LiGaSSe (#160) was studied in rVV10, where its volume of the unit cell (hexagonal axes) equals 489.1 Å³, its number of formula units Z equals 6 and its volume per atom equals 20.38 Å³.
LuCu<sub>4</sub>Al<sub>8</sub> (#139) was studied in PBE, where its volume of the unit cell equals 396.1 Å³ and its number of formula units Z equals 2.